Simulation summary

Q: What does r²SCAN+rVV10 give for MgCl<sub>2</sub>·2H<sub>2</sub>O [C2/m, no. 12]?
A: The electron occupation of the 2p subshell per oxygen atom is 5.1, the mean energy of the filled oxygen 2p states measured from the valence band edge is -3.81 eV, the electron occupation of the 1s subshell per hydrogen atom is 0.3, the mean energy of the filled hydrogen 1s states measured from the valence band edge is -6.61 eV, the electron occupation of the 3p subshell per chlorine atom is 5.7 and the mean energy of the filled chlorine 3p states measured from the valence band edge is -0.94 eV.

Q: What does DFT (r2SCAN) give for ZrRhAu2 [I4/mmm]?
A: The average net Bader charge per Zr atom is 1.82 e, the average net Bader charge per Rh atom is -0.62 e and the average net Bader charge per Au atom is -0.60 e.

Q: What does DFT (r2SCAN) give for LiClO<sub>4</sub>·H<sub>2</sub>O [C2/c, no. 15]?
A: The energy above the convex hull is 34 meV per atom, the cohesive energy E<sub>c</sub> is 3.21 eV per atom and the D<sub>calc</sub> is 2.28 g/cm^3.

Task: estimate the DFT (r2SCAN) result for lithium metaplumbate [C2/c, no. 15].
Answer: electron occupation of the 6s subshell per lead atom 0.9, mean energy of the filled lead 6s states measured from the valence band edge -6.49 eV, electron occupation of the 6p subshell per lead atom 0.9, mean energy of the filled lead 6p states measured from the valence band edge -2.97 eV, electron occupation of the 2p subshell per oxygen atom 5.0 and mean energy of the filled oxygen 2p states measured from the valence band edge -1.47 eV

Q: What does DFT (r2SCAN) give for FrTlCuF<sub>6</sub> [Imma, no. 74]?
A: The m<sub>h</sub>* (∥ c) is 1.8 mₑ and the hole effective mass along the b axis is 2.6 mₑ.

Q: What does DFT (r2SCAN) give for Ni<sub>4</sub>Rh<sub>3</sub>Cu [I4/mmm, no. 139]?
A: The CIE 1976 lightness is 88, the CIELAB red-green coordinate a* is 0.00, the b* is 1 and the metric chroma C*<sub>ab</sub> is 1.

Q: What does HSE06 + SOC give for conduction electrons in Ga<sub>3</sub>AsSe<sub>3</sub> [Cm, no. 8]?
A: The Seebeck coefficient S at T = 600 K and doping concentration 1e+18 cm⁻³ is -346 μV/K, the Seebeck coefficient S at T = 600 K and doping concentration 1e+19 cm⁻³ is -173 μV/K and the Seebeck coefficient S at T = 600 K and doping concentration 1e+20 cm⁻³ is -101 μV/K.

Q: What does r²SCAN+U give for Mg<sub>6</sub>NiMnO<sub>8</sub> [P4/mmm, no. 123]?
A: The rms vibrational amplitude of magnesium along a single axis at T = 0 K is 0.048 Å, the rms vibrational amplitude of nickel along a single axis at T = 0 K is 0.038 Å, the rms vibrational amplitude of manganese along a single axis at T = 0 K is 0.039 Å and the rms vibrational amplitude of oxygen along a single axis at T = 0 K is 0.052 Å.